Simulation summary

Experimentally, ZrC (Fm-3m) has a shear modulus of 170 GPa (single crystal), a Young's modulus of 400 GPa (298 K), a C11 of 472 GPa (cubic, single crystal, 298 K), a C12 of 98.7 GPa (single crystal, 298 K, carbon-deficient, ZrC0.89 to ZrC0.94) and a C44 of 159.3 GPa (single crystal, 298 K, carbon-deficient, ZrC0.89 to ZrC0.94). We ran rev-vdW-DF2 on rock salt zirconium carbide and found that its electronic DOS in a window of about ±0.4 eV centered on the Fermi energy is 0.163 states/eV per atom, its G$_{Hill}$ is 168.9 GPa, its E$_{VRH}$ is 408.7 GPa, its stiffness matrix element C11 is 490.2 GPa, its stiffness matrix element C12 is 107.2 GPa and its stiffness matrix element C44 is 155.3 GPa. We ran HSE on Ti$_4$MoC$_5$ (R$\bar{3}$m, no. 166) and found that its electronic DOS in a window of about ±0.4 eV centered on the Fermi energy is 0.185 states/eV per atom. We ran GGA-PBEsol on neutral antisite Al on the Ga sublattice (4-fold site) in Ca$_2$InGa$_3$Al$_4$ (P$\bar{4}$m2, no. 115) (simulation box of 40 atoms) and found that its electronic DOS in a window of about ±0.4 eV centered on the Fermi energy is 0.305 states/eV per atom. We ran r²SCAN on TiV$_2$Co$_6$Sn$_3$ (Immm, no. 71) (under an applied pressure of 16 GPa) and found that its electronic DOS in a window of about ±0.4 eV centered on the Fermi energy is 0.409 states/eV per atom, its spin polarization near E$_F$ is 97.53 % and its largest local magnetic moment (spin contribution) is 1.172 μ_B. We ran HSE on InAu$_2$Sb (Pm, no. 6) and found that its electronic DOS in a window of about ±0.4 eV centered on the Fermi energy is 0.339 states/eV per atom. When B2 cobalt aluminide is calculated with HSE, the electronic DOS in a window of about ±0.4 eV centered on the Fermi energy is 0.225 states/eV per atom. When Hf$_6$Ta$_4$Ga$_5$Ge (C2, no. 5) (intermediate pair configuration) is calculated with r²SCAN, the electronic DOS in a window of about ±0.4 eV centered on the Fermi energy is 0.406 states/eV per atom and the pair interaction energy E$_{int}$ (negative values indicate attraction) is 0.027 eV. We ran r2SCAN+rVV10 on NiBi$_2$(110) surface (Pa$\bar{3}$, no. 205) (slab thickness = 4.6 Å) (remark: doubtful: the average over energy may be far from the value at the Fermi level itself, and can even change the other way) and found that its electronic DOS in a window of about ±0.4 eV centered on the Fermi energy is 0.530 states/eV per atom. We ran r2SCAN+SOC on Zn substituting for Al (site 1 of 3) in WAl$_5$ (P6$_3$22, no. 182) (1 of 40 replaced) and found that its electronic DOS in a window of about ±0.4 eV centered on the Fermi energy is 0.174 states/eV per atom. We ran TASK on a neutral Fe-site vacancy in LaFe$_2$Ga$_9$ (P6/mmm, no. 191) (simulation box of 24 atoms) and found that its electronic DOS in a window of about ±0.4 eV centered on the Fermi energy is 0.340 states/eV per atom. When SnP2 (Pa-3) is calculated with optB88-vdW, the electronic DOS in a window of about ±0.4 eV centered on the Fermi energy is 0.250 states/eV per atom. We ran GGA-PBEsol on Ir substituting for Co in CaCoNiGe$_2$ (I$\bar{4}$m2, no. 119) (1 of 5 replaced) and found that its electronic DOS in a window of about ±0.4 eV centered on the Fermi energy is 0.623 states/eV per atom, its spin polarization near E$_F$ is 1.47 %, its M$_{tot}$ per cell is 2.811 μ_B and its largest local magnetic moment (spin contribution) is 0.518 μ_B. When TaNbC2 (P-6) is calculated with HISS, the electronic DOS in a window of about ±0.4 eV centered on the Fermi energy is 0.306 states/eV per atom. We ran DFT-LDA on HfNb$_2$TiO$_8$ (P2/m, no. 10) and found that its electronic DOS in a window of about ±0.4 eV centered on the Fermi energy is 0.523 states/eV per atom, its spin polarization near E$_F$ is 19.69 % and its largest local magnetic moment (spin contribution) is 0.463 μ_B. In the lab, unstrained MnPd (CuAuI type, P4/mmm) shows an ordered moment of 4.4 μB (for Mn, 298 K, neutron diffraction). When CuAu-I-type MnPd ((001) biaxial strain, ε = -0.5%) is calculated with HSE, the electronic DOS in a window of about ±0.4 eV centered on the Fermi energy is 0.239 states/eV per atom, the highest Γ-point phonon frequency of the simulation cell is 211.2 cm⁻¹, the largest local magnetic moment (spin contribution) is 4.512 μ_B, the strain energy is 0.387 meV atom⁻¹ and the average in-plane stress (tensile positive) is -0.704 GPa. We ran HSEsol on Sc$_2$ZrTiAg$_8$ (I4/mmm, no. 139) and found that its electronic DOS in a window of about ±0.4 eV centered on the Fermi energy is 0.271 states/eV per atom, its spin polarization near E$_F$ is 3.46 % and its largest local magnetic moment (spin contribution) is 1.098 μ_B. We ran HSEsol on Cl substituting for Se in In$_2$TeSe (R$\bar{3}$m, no. 166) (1 of 7 replaced) and found that its electronic DOS in a window of about ±0.4 eV centered on the Fermi energy is 0.410 states/eV per atom. When Ba3CaGe2O9 (P-3m1) (on the lattice of Ba3CaSn2O9) is calculated with BEEF-vdW, the electronic DOS in a window of about ±0.4 eV centered on the Fermi energy is 0.771 states/eV per atom. When CrHfAs2 (P-3m1) is calculated with DFT-LDA, the electronic DOS in a window of about ±0.4 eV centered on the Fermi energy is 0.557 states/eV per atom and the largest local magnetic moment (spin contribution) is 2.634 μ_B. When La$_8$Cu$_2$Ag (C2/m, no. 12) (-2.4% equibiaxial strain in (010), other strain components zero) is calculated with r²SCAN, the electronic DOS in a window of about ±0.4 eV centered on the Fermi energy is 0.967 states/eV per atom, the strain energy is 10.03 meV atom⁻¹ and the average in-plane stress (tensile positive) is -2.149 GPa. We ran r2SCAN+D3(BJ) on Mo$_2$WVSe$_5$Te$_3$ (Pm, no. 6) (under an applied pressure of 4.5 GPa) (remark: doubtful: the average over energy may be far from the value at the Fermi level itself, and can even change the other way) and found that its electronic DOS in a window of about ±0.4 eV centered on the Fermi energy is 0.343 states/eV per atom. We ran HSE on Mo substituting for Au in AuIn2 (Fm-3m) (1 in 8) and found that its electronic DOS in a window of about ±0.4 eV centered on the Fermi energy is 0.337 states/eV per atom. We ran BEEF-vdW on C14H8AgP6O2 (P-1) (at 3 GPa) and found that its electronic DOS in a window of about ±0.4 eV centered on the Fermi energy is 0.101 states/eV per atom. We ran HSE on Sb substituting for In in CsCl-type PdIn (1 of 16 replaced) and found that its electronic DOS in a window of about ±0.4 eV centered on the Fermi energy is 0.268 states/eV per atom.